DFT results

Crystal, Symmetry, Method, Result
CrW3(PO4)6, P1, r2SCAN+U, nearest-neighbour P–O distance 1.49 Å; nearest-neighbour W–O distance 1.88 Å; nearest-neighbour Cr–O distance 1.96 Å
Ba4CaCu2Fe4F28, C2, r2SCAN+U, nearest-neighbour Cu–F distance 1.77 Å; nearest-neighbour Fe–F distance 1.83 Å; nearest-neighbour Ca–F distance 2.27 Å; nearest-neighbour Ba–F distance 2.52 Å
monoclinic C₁₃H₉N₇O₈S₂Zn, "C2/c, #15", r2SCAN+rVV10, nearest-neighbour Zn–N distance 2.01 Å
RbCaPO4, P21/m, r2SCAN, nearest-neighbour P–O distance 1.54 Å; nearest-neighbour Ca–O distance 2.35 Å; nearest-neighbour Rb–O distance 2.89 Å
BaMg2GaSi, I4mm, r2SCAN, nearest-neighbour Ga–Si distance 2.52 Å; nearest-neighbour Mg–Si distance 2.81 Å; nearest-neighbour Ba–Si distance 3.51 Å
orthorhombic NiPd₃Sn₂, "Ibam, #72", r2SCAN, nearest-neighbour Ni–Sn distance 2.56 Å; nearest-neighbour Pd–Sn distance 2.63 Å
tetragonal KNaCa₂Bi₂, "P4mm, #99", r2SCAN+rVV10, nearest-neighbour Ca–Bi distance 3.17 Å; nearest-neighbour Na–Bi distance 3.24 Å; nearest-neighbour K–Bi distance 3.41 Å
monoclinic K₂Ca₂OsO₆, "C2/m, #12", r2SCAN, nearest-neighbour Os–O distance 1.93 Å; nearest-neighbour Ca–O distance 2.30 Å; nearest-neighbour K–O distance 2.66 Å
monoclinic FeNbTe₂, "P2₁/c, #14", r2SCAN+rVV10, minimum Fe–Fe interatomic distance 2.38 Å; nearest-neighbour Fe–Te distance 2.60 Å; nearest-neighbour Fe–Nb distance 2.71 Å
WCo6Al5, Cmmm, r2SCAN, nearest-neighbour Co–Al distance 2.47 Å; nearest-neighbour W–Co distance 2.47 Å
cubic CoPtZnAl, "F4̄3m, #216", r2SCAN, nearest-neighbour Co–Al distance 2.58 Å; nearest-neighbour Co–Zn distance 2.58 Å; nearest-neighbour Pt–Zn distance 2.58 Å
Mg2Ag2In, C2/c, r2SCAN, minimum Ag–Ag interatomic distance 2.84 Å; nearest-neighbour Ag–In distance 2.90 Å; nearest-neighbour Mg–Ag distance 2.92 Å
orthorhombic RbAgMnTe₂, "Cmme, #67", r2SCAN+rVV10, nearest-neighbour Ag–Te distance 2.63 Å; nearest-neighbour Mn–Te distance 2.74 Å; nearest-neighbour Rb–Te distance 3.76 Å
orthorhombic MnRh₂, "Pnma, #62", r2SCAN, nearest-neighbour Mn–Rh distance 2.62 Å
monoclinic Cs₂ReCl₄F₂, "C2/m, #12", r2SCAN+rVV10, nearest-neighbour Re–F distance 1.96 Å; nearest-neighbour Re–Cl distance 2.36 Å; nearest-neighbour Cs–F distance 2.98 Å
Sc6Ni7Zn16, Fm-3m, r2SCAN, nearest-neighbour Ni–Zn distance 2.43 Å; nearest-neighbour Sc–Zn distance 2.86 Å